Computed values

Task: estimate the DFT (r2SCAN) result for BiScO4 (Cmmm).
Answer: low-frequency dielectric constant 16.9

Q: What does DFT-PBEsol give for MgCd2SeTe2 (Cm) (remark: doubtful)?
A: The low-frequency dielectric constant is 10.2.

Task: estimate the DFT-PBEsol result for KNaSr₂Cl₆ (R3).
Answer: low-frequency dielectric constant 5.9

Task: estimate the r2SCAN+U and HSE06 result for YMnF₇ (P2₁/c).
Answer: low-frequency dielectric constant 7.5